Computed values

cubic MgZn3S4 (P-43m) | DFT (r2SCAN) (remark: signs depend on the cell's orientation) | linear electrooptic coefficient r41 (electronic only) -1.10 pm/V
Ca2NiN2 (C2/m) | MS0 | density of states N(E) averaged over approximately E_F ± 0.2 eV 0.145 states/eV per atom